DFT results

According to r2SCAN, CaRhCuSi2 (I-4m2, No. 119) has a reflectance (λ = 450 nm) of 35 %, a reflectance (λ = 550 nm) of 50 %, a reflectance (λ = 633 nm) of 65 % and a reflectance (λ = 650 nm) of 67 %.
According to r2SCAN, SrPdZn6 (P4/mmm, No. 123) has a reflectance (λ = 450 nm) of 70 %, a reflectance (λ = 550 nm) of 79 %, a reflectance (λ = 633 nm) of 82 % and a reflectance (λ = 650 nm) of 82 %.
At the r2SCAN level, ScNi6Si6 (P6/mmm) shows a reflectance (λ = 450 nm) of 44 %, a reflectance (λ = 550 nm) of 48 %, a reflectance (λ = 633 nm) of 52 % and a reflectance (λ = 650 nm) of 51 %.
According to r2SCAN, LaNi2Sn2 (P21/m, No. 11) has a reflectance (λ = 450 nm) of 40 %, a reflectance (λ = 550 nm) of 43 %, a reflectance (λ = 633 nm) of 46 % and a reflectance (λ = 650 nm) of 46 %.
At the r²SCAN+U+rVV10 level, NiCrCl6 (P-31m, No. 162) shows a reflectance (λ = 450 nm) of 15 %, a reflectance (λ = 550 nm) of 11 %, a reflectance (λ = 633 nm) of 10 % and a reflectance (λ = 650 nm) of 10 %.
At the r2SCAN level, La2Rh3Al9 (Cmcm, No. 63) shows a reflectance (λ = 450 nm) of 53 %, a reflectance (λ = 550 nm) of 54 %, a reflectance (λ = 633 nm) of 53 % and a reflectance (λ = 650 nm) of 52 %.
According to r²SCAN+rVV10, YSbOSe2 (P4/nmm) has a reflectance (λ = 450 nm) of 41 %, a reflectance (λ = 550 nm) of 45 %, a reflectance (λ = 633 nm) of 55 % and a reflectance (λ = 650 nm) of 56 %.
At the r²SCAN+rVV10 level, BaMg6Bi4 (I4/mmm) shows a reflectance (λ = 450 nm) of 42 %, a reflectance (λ = 550 nm) of 45 %, a reflectance (λ = 633 nm) of 50 % and a reflectance (λ = 650 nm) of 50 %.
At the r2SCAN level, Y2Pd2Sn (P4/mbm, No. 127) shows a reflectance (λ = 450 nm) of 48 %, a reflectance (λ = 550 nm) of 47 %, a reflectance (λ = 633 nm) of 49 % and a reflectance (λ = 650 nm) of 50 %.
At the r2SCAN level, LaPtCu (P-6m2, No. 187) shows a reflectance (λ = 450 nm) of 51 %, a reflectance (λ = 550 nm) of 52 %, a reflectance (λ = 633 nm) of 46 % and a reflectance (λ = 650 nm) of 45 %.
At the r2SCAN level, TiCuGaAl (Pmmm, No. 47) shows a reflectance (λ = 450 nm) of 46 %, a reflectance (λ = 550 nm) of 47 %, a reflectance (λ = 633 nm) of 46 % and a reflectance (λ = 650 nm) of 46 %.
According to r2SCAN, MgNbIr2 (I4/mmm, No. 139) has a reflectance (λ = 450 nm) of 56 %, a reflectance (λ = 550 nm) of 53 %, a reflectance (λ = 633 nm) of 51 % and a reflectance (λ = 650 nm) of 51 %.
According to r2SCAN, Ti4MnPd (P4/mmm, No. 123) has a reflectance (λ = 450 nm) of 50 %, a reflectance (λ = 550 nm) of 55 %, a reflectance (λ = 633 nm) of 57 % and a reflectance (λ = 650 nm) of 58 %.
According to r2SCAN, YGaGe (Cc) has a reflectance (λ = 450 nm) of 47 %, a reflectance (λ = 550 nm) of 49 %, a reflectance (λ = 633 nm) of 53 % and a reflectance (λ = 650 nm) of 53 %.
At the r2SCAN level, BaCaGaGe (Amm2, No. 38) shows a reflectance (λ = 450 nm) of 40 %, a reflectance (λ = 550 nm) of 43 %, a reflectance (λ = 633 nm) of 47 % and a reflectance (λ = 650 nm) of 47 %.
At the r2SCAN level, Hf2RuRh (Pmma, No. 51) shows a reflectance (λ = 450 nm) of 38 %, a reflectance (λ = 550 nm) of 42 %, a reflectance (λ = 633 nm) of 46 % and a reflectance (λ = 650 nm) of 46 %.
At the r2SCAN level, Cs3MnH6 (Fm-3m, No. 225) shows a reflectance (λ = 450 nm) of 10 %, a reflectance (λ = 550 nm) of 7 %, a reflectance (λ = 633 nm) of 6 % and a reflectance (λ = 650 nm) of 6 %.
At the r2SCAN level, SrCuGa2Si (Imm2, No. 44) shows a reflectance (λ = 450 nm) of 56 %, a reflectance (λ = 550 nm) of 52 %, a reflectance (λ = 633 nm) of 46 % and a reflectance (λ = 650 nm) of 46 %.
At the r2SCAN level, Ti2Ni2Ir2GaAl (P-4m2, No. 115) shows a reflectance (λ = 450 nm) of 52 %, a reflectance (λ = 550 nm) of 54 %, a reflectance (λ = 633 nm) of 53 % and a reflectance (λ = 650 nm) of 54 %.
At the r2SCAN level, NbNi2Pd (Pmmn, No. 59) shows a reflectance (λ = 450 nm) of 60 %, a reflectance (λ = 550 nm) of 59 %, a reflectance (λ = 633 nm) of 59 % and a reflectance (λ = 650 nm) of 59 %.
At the r2SCAN level, SrScAsH2 (Cmcm, No. 63) shows a reflectance (λ = 450 nm) of 37 %, a reflectance (λ = 550 nm) of 34 %, a reflectance (λ = 633 nm) of 30 % and a reflectance (λ = 650 nm) of 30 %.
According to r2SCAN, ScAgZn4 (P6/mmm) has a reflectance (λ = 450 nm) of 52 %, a reflectance (λ = 550 nm) of 54 %, a reflectance (λ = 633 nm) of 59 % and a reflectance (λ = 650 nm) of 60 %.
At the r2SCAN level, Ag2RhGa (P4/mmm, No. 123) shows a reflectance (λ = 450 nm) of 49 %, a reflectance (λ = 550 nm) of 48 %, a reflectance (λ = 633 nm) of 54 % and a reflectance (λ = 650 nm) of 55 %.
At the r2SCAN level, Co4NiPt (Pmmm, No. 47) shows a reflectance (λ = 450 nm) of 62 %, a reflectance (λ = 550 nm) of 65 %, a reflectance (λ = 633 nm) of 66 % and a reflectance (λ = 650 nm) of 67 %.